First-principles data

## La8Cu3O16 (P-1)
HSE06 results
computed energy gap: 1.10 eV

## IrN2 (iridium pernitride) (P21/c), uniaxial [010] strain of +1%
GLLB-SC results
computed energy gap: 0.62 eV

## Sr3Ni6As2P4 (Immm)
r2SCAN results
computed energy gap: 0.00 eV

## ZrNi2Ge3 (I4/mmm), (001) surface plane, 11.9-Å-thick slab
HSE06 results
computed energy gap: 0.00 eV